Within r2SCAN meta-GGA, AgGa₂Al₉ (P4/mmm) is found to have a real part of the dielectric constant at a wavelength of 633 nm of -51 and an imaginary part of the dielectric function at 633 nm of 17.
Within r2SCAN meta-GGA, Y₂Sc (I4/mmm) is found to have a real part of the dielectric constant at a wavelength of 633 nm of -0.41 and an imaginary part of the dielectric function at 633 nm of 14.
YRhBi (P6̄2m) was studied in r2SCAN meta-GGA, where its real part of the dielectric constant at a wavelength of 633 nm equals 8.0 and its imaginary part of the dielectric function at 633 nm equals 13.
Within r2SCAN meta-GGA, Nb₅VRu₆ (Immm) is found to have a real part of the dielectric constant at a wavelength of 633 nm of 9.6 and an imaginary part of the dielectric function at 633 nm of 39.
Within r2SCAN meta-GGA, Y₆Zn₅In (Immm) is found to have a real part of the dielectric constant at a wavelength of 633 nm of 3.4 and an imaginary part of the dielectric function at 633 nm of 19.
La₂Pd₃AlSn₄ (P4̄m2) was studied in r2SCAN meta-GGA, where its real part of the dielectric constant at a wavelength of 633 nm equals 1.8 and its imaginary part of the dielectric function at 633 nm equals 20.
Ce₃Al (Pm3̄m) was studied in r2SCAN meta-GGA, where its real part of the dielectric constant at a wavelength of 633 nm equals -11 and its imaginary part of the dielectric function at 633 nm equals 30.
Sr₂Pt₄GaAl₃ (P4̄m2) was studied in r2SCAN meta-GGA, where its real part of the dielectric constant at a wavelength of 633 nm equals -12 and its imaginary part of the dielectric function at 633 nm equals 15.
Within r2SCAN meta-GGA, Y₂Ga₃Al (Cm) is found to have a real part of the dielectric constant at a wavelength of 633 nm of 6.1 and an imaginary part of the dielectric function at 633 nm of 20.
Within r2SCAN meta-GGA, ScCuB (Cmcm) is found to have a real part of the dielectric constant at a wavelength of 633 nm of 8.7 and an imaginary part of the dielectric function at 633 nm of 17.
Y₂ReC₂ (Pnma) was studied in r2SCAN meta-GGA, where its real part of the dielectric constant at a wavelength of 633 nm equals 5.6 and its imaginary part of the dielectric function at 633 nm equals 13.
PrRhC₂ (Amm2) was studied in r2SCAN meta-GGA, where its real part of the dielectric constant at a wavelength of 633 nm equals 9.1 and its imaginary part of the dielectric function at 633 nm equals 14.